Computed values

- CuW2N3 [P63/mmc]: r2SCAN cell volume 129.1 Å³, number of formula units Z 2